Simulation summary

- ordered Ga$_{0.5}$Al$_{0.5}$P (space group No. 160): DFT (r2SCAN) average linear thermal expansion coefficient at 300 K 4.4 10⁻⁶/K, mean coefficient of linear thermal expansion from 300 to 1000 K 5.3 10⁻⁶/K, mean linear CTE at 300 K (full QHA) 4.5 10⁻⁶/K, average Gruneisen parameter at 300 K 0.68, (∂P/∂T)_V at 300 K 1.2 MPa/K, relative volume increase due to zero-point motion 0.48 % of volume
- 1T-vanadium diselenide: r2SCAN+rVV10 mass density 5.62 g/cm³, decomposition energy (negative if stable) 12 meV per atom, atomization energy per atom 4.28 eV per atom, N(E$_{F}$) 0.46 per eV per atom
- Te$_{2}$SO$_{7}$ (space group No. 31), valence-band holes: r2SCAN + SOC S at carrier concentration 1e+18 cm⁻³ and T = 600 K 697 μV K⁻¹, S at carrier concentration 1e+19 cm⁻³ and T = 600 K 499 μV K⁻¹, S at carrier concentration 1e+20 cm⁻³ and T = 600 K 302 μV K⁻¹, S at carrier concentration 1e+21 cm⁻³ and T = 600 K 115 μV K⁻¹
- Ag3NbSe2S2 (space group Cmm2), N on S's site: r2SCAN+rVV10 with HSE06 band edges (remark: further charges may be stable) no. of unpaired e⁻ (charge 0) 1, no. of unpaired e⁻ (charge -1) 0.00